## cesium graphite (CsC8) in P6/mmm
PBEsol results
conventional cell volume: 126.3 Å³
number of formula units Z: 1
volume per atom: 14.03 Å³